Calculated properties

Q: What does r2SCAN give for Ti8ON7 in Fm-3m, no. 225?
A: The heat of formation is -2.05 eV atom⁻¹.